WB2 [R-3m] | PET-OMAD-S (machine-learned potential) | volume of the unit cell (hexagonal axes, Z = 3): 84.73 Å³ | volume per atom: 9.415 Å³
Cs2Fe4Se3S [Amm2] | GAM | unit cell volume: 438.0 Å³ | number of formula units Z: 2
Al<sub>2</sub>Cu<sub>3</sub>FeHf<sub>2</sub> [P3m1, No. 156] | r²SCAN | cell volume: 119.9 Å³ | number of formula units Z: 1 | volume per atom: 14.99 Å³
Ga<sub>6</sub>Y<sub>2</sub>As<sub>3</sub>N<sub>5</sub> [Amm2, No. 38] | PBEsol | unit cell volume (32 atoms): 514.3 Å³
Ag<sub>2</sub>BaTe<sub>2</sub>Se<sub>6</sub> [P-1, No. 2] | r2SCAN+rVV10 | cell volume: 299.5 Å³ | number of atoms in the cell: 11 | volume per atom: 27.23 Å³
B<sub>6</sub>AsP<sub>2</sub>Sb<sub>3</sub> [P31m, No. 157] | PBE | unit-cell volume (12 atoms): 184.2 Å³
NiY<sub>7</sub>Se<sub>5</sub> [Cmcm, No. 63] | r²SCAN | unit cell volume (52 atoms): 1279 Å³ | volume per atom: 24.60 Å³
Pt<sub>3</sub>Ta [Pm-3m, No. 221] | PBEsol | volume of the unit cell: 61.72 Å³ | number of atoms in the cell: 4 | volume per atom: 15.43 Å³